## BeO in P42/mnm, #136, -1% (110) biaxial strain
DFT (r2SCAN) results
E(ε) − E(0): 2.475 meV per atom
avg. in-plane stress (+ = tension): -5.122 GPa